{"compound": "YPb₂RbCl₈", "space_group": "P2/m", "method": "r2SCAN+rVV10", "V_zz(Rb) [×10²¹ V/m²]": 2.91, "(V_xx − V_yy)/V_zz at the Rb site": 0.18, "magnitude of the Rb quadrupole coupling constant [MHz]": 9.40, "highest nuclear quadrupole resonance frequency of rubidium [MHz]": 4.73, "V_zz(Pb) [×10²¹ V/m²]": 10.2, "(V_xx − V_yy)/V_zz at the Pb site": 0.99}
{"compound": "Sn₂PtMg", "space_group": "R3̄m", "method": "r2SCAN", "E_form [eV per atom]": -0.57}
{"compound": "Al₂In₄P₃As₃", "space_group": "R3", "method": "PET-OMAD-S (machine-learned potential)", "bulk modulus [GPa]": 64}
{"compound": "cubic quadruple perovskite Mn₇CdO₁₂", "method": "r2SCAN+U", "Fermi-level DOS projected onto Cd 4d orbitals (per eV per Cd atom)": 0.00, "Fermi-level DOS projected onto Mn 3d orbitals (per eV per Mn atom)": 0.18, "Fermi-level DOS projected onto O 2p orbitals (per eV per O atom)": 0.080}
{"compound": "NiZr₄C₃", "space_group": "P6₃/mmc", "method": "r2SCAN", "reflectance at 450 nm [%]": 46, "reflectance at 550 nm [%]": 52, "reflectance at 633 nm [%]": 57, "reflectance at 650 nm [%]": 57}
{"compound": "Ge2Si", "space_group": "I41/amd", "system": "-1% biaxial strain in the (110) plane", "method": "r2SCAN", "lattice parameter along the a axis [angstrom]": 3.948, "c-axis lattice parameter [angstrom]": 16.55, "crystallographic density D_x [g/cc]": 4.465, "average nearest-neighbor distance [angstrom]": 2.394, "minimum distance from Si to its nearest neighbors [angstrom]": 2.394, "longest Si bond length in the first coordination shell [angstrom]": 2.394}
{"compound": "In₉Ni₄Y₁₁(010) slab", "space_group": "Cmmm", "system": "terminated by 2 In over 2 Y", "method": "r2SCAN", "WF [eV]": 4.14}
{"compound": "In0.625Ga0.375P/In0.25Ga0.75As0.5P0.5 on In0.1875Ga0.8125As(001)", "method": "HSE06 + SOC", "CBM of In₀.₂₅Ga₀.₇₅As₀.₅P₀.₅ relative to In₀.₆₂₅Ga₀.₃₇₅P [eV]": -0.031, "VBM of In₀.₆₂₅Ga₀.₃₇₅P relative to In₀.₂₅Ga₀.₇₅As₀.₅P₀.₅ [eV]": -0.276, "computed band gap E_g of In₀.₆₂₅Ga₀.₃₇₅P [eV]": 1.681, "computed band gap E_g of In₀.₂₅Ga₀.₇₅As₀.₅P₀.₅ [eV]": 1.375}
{"compound": "RhCoZr₄", "space_group": "I422", "method": "r2SCAN", "cell volume per atom [A^3/atom]": 19.3}
{"compound": "Tl2Se5", "space_group": "I4/m", "method": "MS-PBEl", "hole effective mass m_h* harmonically averaged over directions [m₀]": 0.802}
{"compound": "Rh2GaAl", "space_group": "Pmma", "method": "r2SCAN", "reflectance at 450 nm [%]": 44, "reflectance at 550 nm [%]": 42, "reflectance at 633 nm [%]": 44, "reflectance at 650 nm [%]": 45}
{"compound": "Al₂Pt₂Ca", "space_group": "P4/nmm", "method": "r2SCAN", "V_zz(Ca) [×10²¹ V/m²]": 1.56, "(V_xx − V_yy)/V_zz at the Ca site": 0.00, "magnitude of the Ca quadrupole coupling constant [MHz]": 1.54, "highest nuclear quadrupole resonance frequency of calcium [MHz]": 0.330}